Simulation summary

Formula  Case  Method  Theoretical lowest direct band-gap energy E_dir [eV]  measured
rock-salt PbS  uniaxial strain ε = +0.75% along [001]  DFT-PBE  0.329  unstrained PbS (rocksalt, Fm-3m): smallest direct gap 0.41 eV (300 K)